Mn1 W7 (R3̄m) | r²SCAN | average Bader volume of W 16.1 Å^3 | average Bader volume of Mn 11.7 Å^3
C₁₀H₁₂ClF₆N₄OPPtS (P1̄) | r²SCAN+rVV10 | average Bader volume of Pt 21.2 Å^3 | average Bader volume of C 9.5 Å^3 | average Bader volume of P 2.1 Å^3 | average Bader volume of O 18.6 Å^3 | average Bader volume of N 13.5 Å^3 | average Bader volume of H 5.6 Å^3
Cl3 Nd5 O10 Te2 (C2/m) | r²SCAN | average Bader volume of Nd 17.0 Å^3 | average Bader volume of Te 19.3 Å^3 | average Bader volume of Cl 32.0 Å^3 | average Bader volume of O 14.8 Å^3
C₁₀H₁₂S₄ (P1̄) | r²SCAN+rVV10 | average Bader volume of C 9.8 Å^3 | average Bader volume of H 6.3 Å^3 | average Bader volume of S 25.1 Å^3
Cl5 K3 Zn1 (I4/mcm) | r²SCAN+rVV10 | average Bader volume of K 20.8 Å^3 | average Bader volume of Zn 12.1 Å^3 | average Bader volume of Cl 32.9 Å^3
K1 O8 P2 Pa1 (P3̄) | r²SCAN | average Bader volume of K 22.7 Å^3 | average Bader volume of Pa 15.8 Å^3 | average Bader volume of P 3.0 Å^3 | average Bader volume of O 18.2 Å^3
Fe1 Mn1 Rh1 Si1 (F4̄3m) | r²SCAN | average Bader volume of Mn 9.6 Å^3 | average Bader volume of Fe 11.2 Å^3 | average Bader volume of Rh 16.1 Å^3 | average Bader volume of Si 11.8 Å^3
C2 In1 V4 Zn1 (P6̄m2) | r²SCAN | average Bader volume of V 9.9 Å^3 | average Bader volume of Zn 17.8 Å^3 | average Bader volume of In 21.1 Å^3 | average Bader volume of C 10.9 Å^3
C7H3N3O4 (Pbcn) | r²SCAN+rVV10 | average Bader volume of C 9.6 Å^3 | average Bader volume of H 5.2 Å^3 | average Bader volume of O 15.3 Å^3 | average Bader volume of N 11.0 Å^3
Cr2CoNi6 (Fmmm) | r²SCAN | average Bader volume of Cr 10.0 Å^3 | average Bader volume of Co 11.1 Å^3 | average Bader volume of Ni 11.3 Å^3
La8PtAg2 (C2/m) | r²SCAN | average Bader volume of La 29.7 Å^3 | average Bader volume of Pt 36.7 Å^3 | average Bader volume of Ag 34.5 Å^3
Ca4 Cu1 Mg3 (P4/mmm) | r²SCAN | average Bader volume of Ca 17.5 Å^3 | average Bader volume of Mg 41.8 Å^3 | average Bader volume of Cu 35.1 Å^3
Mg4 Ni1 Pt15 (P4/mmm) | r²SCAN | average Bader volume of Mg 4.9 Å^3 | average Bader volume of Ni 10.0 Å^3 | average Bader volume of Pt 18.0 Å^3
GdIrIn (P-62m) | r²SCAN | average Bader volume of Gd 17.3 Å^3 | average Bader volume of Ir 27.2 Å^3 | average Bader volume of In 20.1 Å^3
Nb1 Sn1 (Cmcm) | r²SCAN | average Bader volume of Nb 17.6 Å^3 | average Bader volume of Sn 23.6 Å^3
Sr2Zn3InGa4 (P-4m2) | r²SCAN | average Bader volume of Sr 19.3 Å^3 | average Bader volume of Zn 19.4 Å^3 | average Bader volume of In 24.3 Å^3 | average Bader volume of Ga 22.4 Å^3
Ga1 Pt3 Si4 Sr2 (P4̄m2) | r²SCAN | average Bader volume of Sr 16.9 Å^3 | average Bader volume of Pt 25.3 Å^3 | average Bader volume of Ga 16.4 Å^3 | average Bader volume of Si 14.7 Å^3
Cl9 Cs3 Mn2 Na1 (P3̄m1) | r²SCAN+U+rVV10 | average Bader volume of Cs 34.9 Å^3 | average Bader volume of Na 8.6 Å^3 | average Bader volume of Mn 10.4 Å^3 | average Bader volume of Cl 29.5 Å^3
Cu1 Ge6 Yb2 (C2/m) | r²SCAN | average Bader volume of Yb 16.0 Å^3 | average Bader volume of Cu 14.5 Å^3 | average Bader volume of Ge 21.2 Å^3
Ac2 Mg1 Mn1 S6 (P2₁/c) | r²SCAN | average Bader volume of Mg 5.6 Å^3 | average Bader volume of Mn 9.3 Å^3 | average Bader volume of Ac 23.7 Å^3 | average Bader volume of S 26.6 Å^3
C1 Ca2 Ge1 Ni6 (R3̄m) | r²SCAN | average Bader volume of Ca 12.8 Å^3 | average Bader volume of Ni 14.4 Å^3 | average Bader volume of Ge 18.4 Å^3 | average Bader volume of C 8.6 Å^3
ordered Ta₀.₅Nb₀.₅O₂ (C2/m) | r²SCAN | average Bader volume of Ta 10.0 Å^3 | average Bader volume of Nb 11.9 Å^3 | average Bader volume of O 14.4 Å^3
Al1 C2 Hf4 In1 (P6̄m2) | r²SCAN | average Bader volume of Hf 14.2 Å^3 | average Bader volume of In 27.3 Å^3 | average Bader volume of Al 24.4 Å^3 | average Bader volume of C 14.0 Å^3
Mg2 N4 Re1 Sr1 (Pmn2₁) | r²SCAN | average Bader volume of Sr 17.9 Å^3 | average Bader volume of Mg 5.6 Å^3 | average Bader volume of Re 13.8 Å^3 | average Bader volume of N 18.6 Å^3